Computed values

Formula  Symmetry  Theory  Remark  Result
CsSrTeF  P4/nmm  DFT (r2SCAN)  -  volume of the unit cell 255.1 Å³; number of formula units Z 2
lithium peroxide (LiO)  P4_2/mnm  PBEsol+D3(BJ)  doubtful: it relaxed to a cell whose proportions differ from the given one's by over 8%  unit cell volume 73.89 Å³; number of atoms in the cell 8; volume per atom 9.236 Å³
WCo2Ni  I4/mmm  SevenNet-0 (machine-learned potential)  -  volume of the conventional unit cell 94.77 Å³; number of formula units Z 2
cubic perovskite BTO  -  PBE+U  -  unit cell volume 65.55 Å³; number of atoms in the cell 5; volume per atom 13.11 Å³
La2Ir2Ga3  C2/m  PET-OMAD-S (machine-learned potential)  -  conventional cell volume (14 atoms) 281.2 Å³; volume per atom 20.09 Å³
TaNbN2  P-6m2  PET-OMat-S (machine-learned potential)  -  unit cell volume 44.10 Å³; number of formula units Z 1; volume per atom 11.03 Å³
ScIn3N4  Pm-3m  MS2  -  unit cell volume 98.63 Å³; number of atoms in the cell 8; volume per atom 12.33 Å³
La4PdPSeS  P2/m  DFT (r2SCAN)  -  unit cell volume (Z = 1) 220.8 Å³